First-principles data

When Cs2P3 in Fmmm is calculated with r2SCAN+rVV10, the cell volume is 1400 Å³ and the number of formula units Z is 8.

When CdSnSSe in P-6m2 is calculated with PET-MAD-S 1.6 (machine-learned potential), the conventional cell volume is 191.0 Å³ and the number of formula units Z is 2.

When Zn5CdTe5Se in Cm is calculated with DFT (PBEsol), the cell volume V is 670.5 Å³ and the number of atoms in the cell is 24.

We ran DFT (PBEsol) on ordered SnGe2Ta0.5Nb1.5Sb in I4mm and found that its cell volume (24 atoms) is 448.4 Å³.

We ran DFT (r2SCAN) on Ag2AuGe2Si3P6 in Cm and found that its unit cell volume is 565.9 Å³, its number of atoms in the cell is 28 and its volume per atom is 20.21 Å³.

When Au3AgIn3Sb2 in F222 is calculated with DFT (PBEsol), the conventional cell volume (36 atoms) is 845.3 Å³.

We ran DFT (r2SCAN) on Sc2Re3Fe in P63/mmc and found that its volume of the unit cell is 198.5 Å³, its number of formula units Z is 2 and its volume per atom is 16.54 Å³.

We ran PET-OMat-S (machine-learned potential) on NiSi2 in Fm-3m and found that its unit cell volume (Z = 4) is 160.1 Å³ and its volume per atom is 13.34 Å³.

When ordered Ge0.8Si0.2 in I-4m2 is calculated with DFT (r2SCAN), the unit cell volume (20 atoms) is 444.1 Å³ and the volume per atom is 22.21 Å³.

We ran r2SCAN+rVV10 on Sn4Se7S in Cm and found that its volume of the unit cell is 622.9 Å³ and its number of formula units Z is 2.

When PdNiAuZn in P42/mmc is calculated with DFT (PBE) (remark: doubtful: the cells may differ in a second way, such as a distortion that only some of them made, so their differences needn't come from the stated change), the cell volume V is 114.8 Å³ and the number of formula units Z is 2.

When Ti4N in C2/m is calculated with DFT (r2SCAN), the cell volume is 144.9 Å³ and the number of atoms in the cell is 10.